DFT results

r²SCAN predicts that Ru6Ga5Al (space group Cmmm) has a ħω_p of 6.62 eV, an rms Fermi velocity ⟨v_F²⟩^(1/2) of 5.13 ×10⁵ m/s, a bulk resistivity × electron mean free path of 6.62 ×10⁻¹⁶ Ω m², a smallest intraband plasma frequency of 6.35 eV, a maximum plasma energy ħω_p of 6.78 eV and a ρλ product along the best axis of 6.21 ×10⁻¹⁶ Ω m².

r²SCAN gives Pd₃Sr (space group No. 166) a ħω_p of 2.75 eV, an rms Fermi velocity ⟨v_F²⟩^(1/2) of 2.46 ×10⁵ m/s, a bulk resistivity × electron mean free path of 19.9 ×10⁻¹⁶ Ω m², a smallest intraband plasma frequency of 2.11 eV, a maximum plasma energy ħω_p of 3.02 eV and a ρλ product along the best axis of 16.3 ×10⁻¹⁶ Ω m².

r²SCAN gives Al₅Zn₆Ag (space group No. 12) a ħω_p of 8.32 eV, an rms Fermi velocity ⟨v_F²⟩^(1/2) of 12.2 ×10⁵ m/s, a bulk resistivity × electron mean free path of 9.16 ×10⁻¹⁶ Ω m², a smallest intraband plasma frequency of 8.02 eV, a maximum plasma energy ħω_p of 8.86 eV and a ρλ product along the best axis of 8.44 ×10⁻¹⁶ Ω m².

r²SCAN predicts that iridium diselenide (space group No. 12) has a ħω_p of 1.98 eV, an rms Fermi velocity ⟨v_F²⟩^(1/2) of 3.55 ×10⁵ m/s, a bulk resistivity × electron mean free path of 47.6 ×10⁻¹⁶ Ω m², a smallest intraband plasma frequency of 1.29 eV, a maximum plasma energy ħω_p of 2.30 eV and a ρλ product along the best axis of 35.4 ×10⁻¹⁶ Ω m².

r²SCAN gives Y2FeGe2 (space group C2/m) a ħω_p of 1.24 eV, an rms Fermi velocity ⟨v_F²⟩^(1/2) of 1.61 ×10⁵ m/s, a bulk resistivity × electron mean free path of 56.0 ×10⁻¹⁶ Ω m², a smallest intraband plasma frequency of 1.10 eV, a maximum plasma energy ħω_p of 1.33 eV and a ρλ product along the best axis of 48.4 ×10⁻¹⁶ Ω m².

r²SCAN+rVV10 predicts that PdSr₂Sb₂ (space group No. 12) has a ħω_p of 1.85 eV, an rms Fermi velocity ⟨v_F²⟩^(1/2) of 3.30 ×10⁵ m/s, a bulk resistivity × electron mean free path of 61.7 ×10⁻¹⁶ Ω m², a smallest intraband plasma frequency of 1.38 eV, a maximum plasma energy ħω_p of 2.16 eV and a ρλ product along the best axis of 40.4 ×10⁻¹⁶ Ω m².

r²SCAN predicts that GaAu₆Ag (space group No. 38) has a ħω_p of 6.54 eV, an rms Fermi velocity ⟨v_F²⟩^(1/2) of 10.1 ×10⁵ m/s, a bulk resistivity × electron mean free path of 12.2 ×10⁻¹⁶ Ω m², a smallest intraband plasma frequency of 5.83 eV, a maximum plasma energy ħω_p of 7.47 eV and a ρλ product along the best axis of 9.84 ×10⁻¹⁶ Ω m².

r²SCAN gives PdRh₆Ti₅ (space group No. 71) a ħω_p of 2.67 eV, an rms Fermi velocity ⟨v_F²⟩^(1/2) of 2.41 ×10⁵ m/s, a bulk resistivity × electron mean free path of 18.8 ×10⁻¹⁶ Ω m², a smallest intraband plasma frequency of 2.36 eV, a maximum plasma energy ħω_p of 3.11 eV and a ρλ product along the best axis of 12.9 ×10⁻¹⁶ Ω m².

r²SCAN predicts that Au₃CuGe (space group No. 11) has a ħω_p of 5.70 eV, an rms Fermi velocity ⟨v_F²⟩^(1/2) of 9.06 ×10⁵ m/s, a bulk resistivity × electron mean free path of 14.5 ×10⁻¹⁶ Ω m², a smallest intraband plasma frequency of 4.08 eV, a maximum plasma energy ħω_p of 6.93 eV and a ρλ product along the best axis of 10.3 ×10⁻¹⁶ Ω m².

r²SCAN predicts that Zr2S (space group Pnma) has a ħω_p of 2.09 eV, an rms Fermi velocity ⟨v_F²⟩^(1/2) of 2.31 ×10⁵ m/s, a bulk resistivity × electron mean free path of 27.9 ×10⁻¹⁶ Ω m², a smallest intraband plasma frequency of 1.68 eV, a maximum plasma energy ħω_p of 2.47 eV and a ρλ product along the best axis of 20.9 ×10⁻¹⁶ Ω m².

r²SCAN predicts that Zr₄C₃ (space group No. 12) has a ħω_p of 2.45 eV, an rms Fermi velocity ⟨v_F²⟩^(1/2) of 3.70 ×10⁵ m/s, a bulk resistivity × electron mean free path of 32.1 ×10⁻¹⁶ Ω m², a smallest intraband plasma frequency of 1.76 eV, a maximum plasma energy ħω_p of 2.96 eV and a ρλ product along the best axis of 22.5 ×10⁻¹⁶ Ω m².

r²SCAN predicts that AuNb₆Ta₅ (space group No. 71) has a ħω_p of 4.94 eV, an rms Fermi velocity ⟨v_F²⟩^(1/2) of 4.29 ×10⁵ m/s, a bulk resistivity × electron mean free path of 9.48 ×10⁻¹⁶ Ω m², a smallest intraband plasma frequency of 4.26 eV, a maximum plasma energy ħω_p of 5.87 eV and a ρλ product along the best axis of 7.18 ×10⁻¹⁶ Ω m².

r²SCAN+rVV10 predicts that Y₄Sb₂AsTe (space group No. 10) has a ħω_p of 3.66 eV, an rms Fermi velocity ⟨v_F²⟩^(1/2) of 7.89 ×10⁵ m/s, a bulk resistivity × electron mean free path of 29.1 ×10⁻¹⁶ Ω m², a smallest intraband plasma frequency of 3.58 eV, a maximum plasma energy ħω_p of 3.72 eV and a ρλ product along the best axis of 28.5 ×10⁻¹⁶ Ω m².

r²SCAN predicts that In₄Mg₂ScSr (space group No. 166) has a ħω_p of 3.51 eV, an rms Fermi velocity ⟨v_F²⟩^(1/2) of 5.54 ×10⁵ m/s, a bulk resistivity × electron mean free path of 23.4 ×10⁻¹⁶ Ω m², a smallest intraband plasma frequency of 3.06 eV, a maximum plasma energy ħω_p of 3.72 eV and a ρλ product along the best axis of 21.2 ×10⁻¹⁶ Ω m².

r²SCAN gives TiZrAs₂ (space group No. 187) a ħω_p of 2.44 eV, an rms Fermi velocity ⟨v_F²⟩^(1/2) of 3.17 ×10⁵ m/s, a bulk resistivity × electron mean free path of 28.1 ×10⁻¹⁶ Ω m², a smallest intraband plasma frequency of 1.88 eV, a maximum plasma energy ħω_p of 2.67 eV and a ρλ product along the best axis of 24.5 ×10⁻¹⁶ Ω m².

r²SCAN predicts that Sc5Ga2Sb2 (space group Cmce) has a ħω_p of 1.21 eV, an rms Fermi velocity ⟨v_F²⟩^(1/2) of 1.78 ×10⁵ m/s, a bulk resistivity × electron mean free path of 65.9 ×10⁻¹⁶ Ω m², a smallest intraband plasma frequency of 0.82 eV, a maximum plasma energy ħω_p of 1.44 eV and a ρλ product along the best axis of 46.3 ×10⁻¹⁶ Ω m².

r²SCAN gives SnMgYb (space group No. 189) a ħω_p of 0.89 eV, an rms Fermi velocity ⟨v_F²⟩^(1/2) of 2.60 ×10⁵ m/s, a bulk resistivity × electron mean free path of 186 ×10⁻¹⁶ Ω m², a smallest intraband plasma frequency of 0.76 eV, a maximum plasma energy ħω_p of 1.11 eV and a ρλ product along the best axis of 132 ×10⁻¹⁶ Ω m².

r²SCAN gives ZnAu₄Y₂Ca (space group No. 166) a ħω_p of 4.43 eV, an rms Fermi velocity ⟨v_F²⟩^(1/2) of 5.79 ×10⁵ m/s, a bulk resistivity × electron mean free path of 16.2 ×10⁻¹⁶ Ω m², a smallest intraband plasma frequency of 4.38 eV, a maximum plasma energy ħω_p of 4.53 eV and a ρλ product along the best axis of 15.9 ×10⁻¹⁶ Ω m².

r²SCAN+rVV10 predicts that Ba2RhZn (space group R3m) has a ħω_p of 2.61 eV, a bulk resistivity × electron mean free path of 27.7 ×10⁻¹⁶ Ω m², a smallest intraband plasma frequency of 2.52 eV, a maximum plasma energy ħω_p of 2.66 eV and a ρλ product along the best axis of 27.5 ×10⁻¹⁶ Ω m².

r²SCAN gives ZnPtSr (space group No. 62) a ħω_p of 4.13 eV, an rms Fermi velocity ⟨v_F²⟩^(1/2) of 6.86 ×10⁵ m/s, a bulk resistivity × electron mean free path of 20.6 ×10⁻¹⁶ Ω m², a smallest intraband plasma frequency of 3.77 eV, a maximum plasma energy ħω_p of 4.58 eV and a ρλ product along the best axis of 16.9 ×10⁻¹⁶ Ω m².

r²SCAN+rVV10 gives Ba₂SbAs (space group No. 8) a ħω_p of 0.21 eV, an rms Fermi velocity ⟨v_F²⟩^(1/2) of 2.05 ×10⁵ m/s, a smallest intraband plasma frequency of 0.16 eV and a maximum plasma energy ħω_p of 0.27 eV.

r²SCAN gives Au₃Pd₂Ti₂ (space group No. 12) a ħω_p of 2.48 eV, an rms Fermi velocity ⟨v_F²⟩^(1/2) of 2.60 ×10⁵ m/s, a bulk resistivity × electron mean free path of 23.2 ×10⁻¹⁶ Ω m², a smallest intraband plasma frequency of 1.88 eV, a maximum plasma energy ħω_p of 3.22 eV and a ρλ product along the best axis of 14.3 ×10⁻¹⁶ Ω m².

r²SCAN predicts that Zn₂Au₃Ag₂ (space group No. 12) has a ħω_p of 7.79 eV, an rms Fermi velocity ⟨v_F²⟩^(1/2) of 12.7 ×10⁵ m/s, a bulk resistivity × electron mean free path of 10.5 ×10⁻¹⁶ Ω m², a smallest intraband plasma frequency of 7.15 eV, a maximum plasma energy ħω_p of 8.60 eV and a ρλ product along the best axis of 8.71 ×10⁻¹⁶ Ω m².

r²SCAN gives Fe₄TaMg (space group No. 216) a ħω_p of 3.32 eV, an rms Fermi velocity ⟨v_F²⟩^(1/2) of 3.79 ×10⁵ m/s, a bulk resistivity × electron mean free path of 18.5 ×10⁻¹⁶ Ω m² and a transport spin polarization Pt of 48 %.